Simulation summary

With r2SCAN meta-GGA, we obtain for tetragonal TiAgIn2 (space group P4/mmm) an occupation n_5p per In atom of 2.4 and an In 5p-band center vs. EF (occupied states) of -3.33 eV. Calculations on trigonal Mo2Zn9Al3 (space group P-3m1) with r2SCAN meta-GGA yield an interband part of Im ε(ω) at a photon energy of 3 eV of 21 and an interband part of Im ε(ω) at a photon energy of 5 eV of 9.9. Calculations on trigonal Cs2BaMnBr6 (space group P-3m1) with HSE06 hybrid DFT (remark: without LO-TO splitting) yield a highest phonon wavenumber at q = 0 (without LO–TO splitting) of 177 cm^-1. Calculations on monoclinic C9H12N4O (space group P21) with r²SCAN+rVV10 shifted to the HSE06 gap yield a refractive index for 589 nm light polarised parallel to the b-axis of 1.74, a refractive index n at 589 nm for polarisation normal to (100) of 1.74 and a refractive index for 589 nm light polarised parallel to the c-axis of 1.84. Calculations on LaMgAl (space group Imma) with r2SCAN meta-GGA (remark: metallic, and in good metals electrons carry most of the heat) yield a Pugh ratio (K/G) of 1.49, a longitudinal acoustic velocity of 4.84 km s⁻¹, a transverse sound velocity of 2.88 km s⁻¹, a mean acoustic wave velocity of 3.19 km s⁻¹, a Debye characteristic temperature of 325 K and a minimum lattice thermal conductivity of 0.69 W m⁻¹ K⁻¹. With r²SCAN+U, we obtain for FeIn2AlO6 (space group R3) a Néel temperature of 3.6 K, a mean-field estimate of the ordering temperature of 9.4 K, a θCW of -29 K, a magnon band width of 1.9 meV and a maximum magnon velocity of 1.1 km s⁻¹. With r²SCAN+D3, we obtain for monoclinic NaSmP2S6 (space group P21/c) a ΔHf of -1.12 eV per atom. With MN12-SX, we obtain for an Au substitutional on Cd (site 1 of 4) in trigonal Cd4Zn2S5Se (space group P3m1) (1 in 12) (remark: doubtful: the run may have ended in a false, metastable or unconverged electronic or spin state) a computed widest gap in the density of states around EF of 1.039 eV, a net spin magnetisation per cell of 0.000 Bohr magnetons and a largest local spin magnetic moment μ_spin of 0.001 Bohr magnetons. Calculations on tetragonal HfZr9Sn2 (space group P4/mmm) with r2SCAN meta-GGA yield an occupation n_5d per Hf atom of 2.9, a Hf 5d-band center vs. EF (occupied states) of -1.42 eV, an occupation n_4d per Zr atom of 3.1, a Zr 4d-band center vs. EF (occupied states) of -1.47 eV, an occupation n_5s per Sn atom of 1.3 and a Sn 5s-band center vs. EF (occupied states) of -8.10 eV. With r2SCAN meta-GGA, we obtain for Mg6RhPd (space group I4/mmm) an occupation n_4d per Rh atom of 9.0, a Rh 4d-band center vs. EF (occupied states) of -2.14 eV, an occupation n_4d per Pd atom of 9.7 and a Pd 4d-band center vs. EF (occupied states) of -3.39 eV. Calculations on bcc K with DFT (PBE) yield a longitudinal sound speed of 2.44 km s⁻¹, a transverse sound speed cT of 1.19 km s⁻¹ and a Debye characteristic temperature of 88.0 K. Experimentally, it has a longitudinal speed of sound of 2.47 km/s (293 K), a transverse speed of sound of 1230 m/s, or 1.23 km/s (bcc) and a Debye temperature of 100 K. With DFT (PBEsol), we obtain for tetragonal Mg2NbPd3 (space group P4/mmm) a lowest optical-branch frequency at the BZ center (negative for an imaginary mode) of 83.68 cm^-1. Calculations on a K substitutional on Ba in rhombohedral BaGeF6 (space group R-3m) (in the growth that favours it most) with r²SCAN with HSE06 band edges (remark: further charges may be stable) yield a formation energy at the VBM for charge state 0 of 0.97 eV and a formation energy at the VBM for charge state -1 of 3.00 eV. With r²SCAN shifted to the HSE06 gap, we obtain for Ba3Er4O9 (space group R32) a real part of the refractive index at 589 nm with the electric field perpendicular to c of 1.96 and a refractive index for 589 nm light polarised parallel to the c-axis of 1.99. With r²SCAN+rVV10, we obtain for a-Si0.95Y0.05OxNy (N/(N+O) = 0.7) (remark: a learned potential made the glass) a density of 3.06 g cm⁻³. Calculations on a (100)-oriented surface of monoclinic Fe2Pd8Sb (space group C2/m) (13.3 Å film) with HSE03 (remark: doubtful: it includes the strain energy of another functional's geometry) yield a specific surface energy of 1.56 J m⁻².